Calculated properties

- Sr2BaNa3Sb3 (space group Amm2): r2SCAN+rVV10 Pugh's ratio B/G 1.36, longitudinal speed of sound 3.84 km/s, shear wave velocity 2.34 km/s, Debye-averaged speed of sound 2.59 km/s, ΘD 241 K, κ_min 0.47 W/m·K
- In2Hf2C (space group P63/mmc): r2SCAN meta-GGA volume per atom 19.4 Å³ per atom
- β-Nb2C, (11-21) slab: r2SCAN meta-GGA workfunction 4.30 eV
- NbZr4N4 (space group I4/m): PET-OMAD-S (machine-learned potential) lowest Γ-point phonon frequency excluding acoustic modes (imaginary reported as negative) 117.7 cm⁻¹